{"formula": "Ca2Ag2Sn3", "sg": "Cmcm", "xc": "r2SCAN", "Ag-site V_zz [×10²¹ V/m²]": -2.45, "quadrupole asymmetry parameter for silver": 0.24}
{"formula": "orthorhombic Eu2TiO5", "case": "151Eu Mössbauer spectrum", "xc": "r2SCAN", "average isomer shift relative to EuF3 [mm/s]": 1.1}
{"formula": "YAuSnTe3", "sg": "Cmcm", "xc": "r2SCAN+rVV10", "average Bader volume of Y [Å^3]": 16.1, "average Bader volume of Au [Å^3]": 24.9, "average Bader volume of Sn [Å^3]": 25.3, "average Bader volume of Te [Å^3]": 35.3}
{"formula": "Mg(VO)2(PO4)2", "sg": "C2/m", "xc": "r2SCAN+U", "nearest-neighbour P–O distance [Å]": 1.52, "nearest-neighbour V–O distance [Å]": 1.61, "nearest-neighbour Mg–O distance [Å]": 2.07}
{"formula": "CrVO4-type vanadium(III) phosphate (112) surface", "case": "O-terminated, with O beneath", "xc": "r2SCAN+U", "magnetization integrated within the sphere around each topmost V atom [μ_B]": 1.52}
{"formula": "ScZrTe4", "sg": "P2/m", "xc": "r2SCAN+rVV10", "nearest-neighbour Sc–Te distance [Å]": 2.89, "nearest-neighbour Zr–Te distance [Å]": 2.89}
{"formula": "Sc2Ni3Si2", "sg": "Pbam", "xc": "r2SCAN", "ε_2^inter(3 eV)": 15, "ε_2^inter(5 eV)": 9.1}
{"formula": "InAlP (In fraction 0.4375)–AlGaAs (Al fraction 0.25) heterointerface, strained to GaAs (110)", "xc": "HSE06+SOC", "barrier height for electrons going from In0.4375Al0.5625P to Al0.25Ga0.75As [eV]": 0.086, "barrier height for holes going from In0.4375Al0.5625P to Al0.25Ga0.75As [eV]": -0.658, "theoretical band gap E_g of In0.4375Al0.5625P [eV]": 2.196, "theoretical band gap E_g of Al0.25Ga0.75As [eV]": 1.624}